Simulation summary

Task: estimate the r2SCAN+rVV10 result for R-3c indium fluoride (01-12) deposited on F-43m zinc selenide (110).
Answer: ideal work of separation 0.615 J m⁻², closest atomic contact across the interface 1.96 Å and interfacial dipole shift -0.0731 eV

Task: estimate the r2SCAN+rVV10 result for Pm-3m RuAl(110) on P63/mmc Hf3Al3C5(0001).
Answer: ideal work of separation 3.67 J m⁻², closest atomic contact across the interface 2.49 Å and work function of RuAl minus that of Hf3Al3C5 1.59 eV

Task: estimate the r2SCAN+rVV10 result for P2/c Lu2WO6 (101) deposited on P4/nmm Ba2OTe (001).
Answer: ideal work of separation 0.975 J m⁻², closest atomic contact across the interface 2.63 Å and interfacial dipole shift 1.10 eV

Task: estimate the r2SCAN+rVV10 result for Pm-3m AuZn (100) deposited on Pm-3n tungsten (100).
Answer: ideal work of separation 4.10 J m⁻², closest atomic contact across the interface 2.62 Å and work function of AuZn minus that of W -0.05 eV

Q: What does r2SCAN+rVV10 give for C2/m Ni3Sn4 (100) deposited on I4/mcm dihafnium silicide (101)?
A: The ideal work of separation is 3.54 J m⁻², the closest atomic contact across the interface is 2.24 Å and the work function of Ni3Sn4 minus that of Hf2Si is 0.800 eV.

Task: estimate the r2SCAN+rVV10 result for Pbcn FeAl3Si2 (001) deposited on Fm-3m gold (111).
Answer: ideal work of separation 3.20 J m⁻², closest atomic contact across the interface 2.44 Å and work function of FeAl3Si2 minus that of Au -0.650 eV

Q: What does r2SCAN+rVV10 give for Ce(001) on CaF2(111) (fluorite structure) (remark: this method failed a lab check: a work of adhesion's change between two substrates)?
A: The ideal work of separation is 0.62 J m⁻², the work of adhesion (capped at twice the metal surface energy) is 0.62 J m⁻² and the θc is 125 degrees.

Task: estimate the r2SCAN+rVV10 result for Fm-3m gold (100) deposited on I4/mcm silver tetrafluoroaurate (101) (remark: this method failed a lab check: work of separation).
Answer: ideal work of separation 1.17 J m⁻²

Q: What does r2SCAN+rVV10 give for P6/mmm tantalum diboride (0001) deposited on P-3m1 titanium diselenide (0001)?
A: The ideal work of separation is 2.14 J m⁻², the closest atomic contact across the interface is 2.50 Å and the work function of TaB2 minus that of TiSe2 is -0.596 eV.

Q: What does r2SCAN+rVV10 give for P-1 Te3SeO8 (001) deposited on F-43m gallium arsenide (110)?
A: The ideal work of separation is 0.204 J m⁻², the closest atomic contact across the interface is 1.97 Å and the interfacial dipole shift is -0.936 eV.

Q: What does r2SCAN+rVV10 give for P63/mmc trititanium aluminide (10-10) deposited on I4/mmm titanium trialuminide (101)?
A: The ideal work of separation is 3.89 J m⁻², the closest atomic contact across the interface is 2.56 Å and the work function of Ti3Al minus that of TiAl3 is -0.90 eV.

Q: What does r2SCAN+rVV10 give for R-3m Bi(01-12) on F-43m NbRuSb(110) (remark: this method failed a lab check: work of separation)?
A: The ideal work of separation is 1.55 J m⁻².

Task: estimate the r2SCAN+rVV10 result for P-3m1 CaCd2P2 (0001) deposited on Pmn21 copper zinc silicon sulfide (010).
Answer: ideal work of separation 0.68 J m⁻², closest atomic contact across the interface 2.16 Å and interfacial dipole shift -0.56 eV

Q: What does r2SCAN+rVV10 give for P-3m1 Hf2N2S(0001) on R-3m NaInSe2(01-12)?
A: The ideal work of separation is 0.314 J m⁻², the closest atomic contact across the interface is 2.54 Å and the interfacial dipole shift is 0.343 eV.

Q: What does r2SCAN+rVV10 give for C2/m tantalum diarsenide (20-1) deposited on Pca21 hafnium oxide (100) (remark: this method failed a lab check: work of separation)?
A: The ideal work of separation is 1.28 J m⁻².

Q: What does r2SCAN+rVV10 give for P63/mmc titanium silicon carbide (0001) deposited on R-3m bismuth selenide (0001) (remark: this method failed a lab check: work of separation)?
A: The ideal work of separation is 3.15 J m⁻².

Task: estimate the r2SCAN+rVV10 result for P42/mnm chromium dioxide (100) deposited on Pm-3m LaMg (100).
Answer: ideal work of separation 5.23 J m⁻², closest atomic contact across the interface 2.08 Å and work function of CrO2 minus that of LaMg 3.94 eV

Task: estimate the r2SCAN+rVV10 result for Au(111) on La2O3(0001) (A-type sesquioxide structure) (remark: this method failed a lab check: a work of adhesion's change between two substrates).
Answer: ideal work of separation 0.770 J m⁻², work of adhesion (capped at twice the metal surface energy) 0.774 J m⁻² and θc 112 degrees

Task: estimate the r2SCAN+rVV10 result for I41/amd TiO2(112) on Fd-3m Si(100).
Answer: ideal work of separation 1.38 J m⁻², closest atomic contact across the interface 1.70 Å and interfacial dipole shift 0.13 eV

Q: What does r2SCAN+rVV10 give for Au(111) on Ta-ended Ta2N(0001) (ε-Fe2N structure)?
A: The ideal work of separation is 4.00 J m⁻², the work of adhesion (capped at twice the metal surface energy) is 2.45 J m⁻², the θc is 0 degrees and the equilibrium interface separation deq is 2.10 Å.

Q: What does r2SCAN+rVV10 give for Pb(111) on IrO2(110) (rutile structure) (remark: this method failed its lab check)?
A: The ideal work of separation is 1.81 J m⁻², the work of adhesion (capped at twice the metal surface energy) is 0.93 J m⁻² and the θc is 0 degrees.

Task: estimate the r2SCAN+rVV10 result for P41212 tellurium dioxide (101) deposited on P63/mmc molybdenum diselenide (0001).
Answer: ideal work of separation 0.272 J m⁻², closest atomic contact across the interface 3.28 Å and interfacial dipole shift -0.000690 eV

Q: What does r2SCAN+rVV10 give for C2/m MgV2O6(001) on F-43m CdS(110)?
A: The ideal work of separation is 0.27 J m⁻², the closest atomic contact across the interface is 2.42 Å and the interfacial dipole shift is 0.09 eV.

Task: estimate the r2SCAN+rVV10 result for P42/nmc hafnium oxide (001) deposited on Pmc21 AlInN2 (100) [wurtzite (11-20)].
Answer: ideal work of separation 2.48 J m⁻², closest atomic contact across the interface 1.77 Å and interfacial dipole shift 0.32 eV